At the r²SCAN+rVV10 level, lapieite (CuNiSbS<sub>3</sub>) shows a cell volume V of 440.3 Å³ and a number of formula units Z of 4.
According to r²SCAN+rVV10, NiBiSe (P2<sub>1</sub>3, #198) has a cell volume V of 236.9 Å³ and a number of formula units Z of 4.
At the PET-OMAD-S (machine-learned potential) level, HfPtPd<sub>2</sub>Ge<sub>2</sub> (P2/m, #10) shows a unit cell volume (12 atoms) of 190.5 Å³.
According to PET-OMat-S (machine-learned potential), beta-ThAs<sub>2</sub> has a conventional cell volume (Z = 2) of 145.6 Å³.
At the RPBE level, CdO (Fm-3m) shows a cell volume of 112.2 Å³, a number of atoms in the cell of 8 and a volume per atom of 14.03 Å³.
At the r2SCAN meta-GGA level, BaLaGe<sub>2</sub> (Cmcm, #63) shows a cell volume V of 484.0 Å³ and a number of formula units Z of 4.
At the r2SCAN meta-GGA level, ZrRhGe (Pnma) shows a unit-cell volume (Z = 4) of 200.5 Å³ and a volume per atom of 16.71 Å³.
At the r²SCAN+rVV10 level, RbCuRhCl<sub>6</sub> (C2, #5) shows a unit cell volume of 481.0 Å³, a number of formula units Z of 2 and a volume per atom of 26.72 Å³.
According to r²SCAN0, Zr<sub>2</sub>Ag (I4/mmm, #139) has a conventional cell volume of 127.9 Å³ and a number of atoms in the cell of 6.
At the DFT (PBEsol) level, HfS<sub>2</sub> (P2<sub>1</sub>/c, #14) shows a conventional cell volume (12 atoms) of 233.9 Å³ and a volume per atom of 19.49 Å³.
According to DFT (PBE), zinc-blende HgS has a conventional cell volume (Z = 4) of 216.4 Å³ and a volume per atom of 27.05 Å³.
At the DFT (PBE) level, Ge3Sn3C2 (R3m) shows a conventional cell volume (hexagonal axes) of 494.0 Å³ and a number of formula units Z of 3.
At the optB86b-vdW level, BiHgOSF (P4/nmm, #129) shows a unit cell volume (10 atoms) of 175.9 Å³.
At the r2SCAN meta-GGA level, YZr<sub>2</sub>S<sub>4</sub> (C2/m, #12) shows a conventional cell volume (14 atoms) of 296.1 Å³.
At the PBE+D3 level, La<sub>3</sub>CuO<sub>2</sub>S<sub>3</sub> (Pnma, #62) shows a volume of the unit cell of 676.4 Å³ and a number of formula units Z of 4.
According to HSE06 hybrid DFT, RbSeO<sub>2</sub>F (P2<sub>1</sub>/m, #11) has a unit-cell volume (10 atoms) of 213.4 Å³.